DFT results

Within r²SCAN+rVV10 with HSE06 band edges, a ZnGeP2 (110)/GeF2 (100) junction is found to have a ΔEv (ZnGeP2 relative to GeF2) of 1.72 eV and a ΔEc (ZnGeP2 relative to GeF2) of -1.55 eV.